DFT results

| Crystal | Symmetry | Functional | net magnetization [μB/atom] |
|---|---|---|---|
| thallium cerium neptunium selenide (Tl2CeNpSe4) | P2/m, #10 | r2SCAN+rVV10 | 0.12 |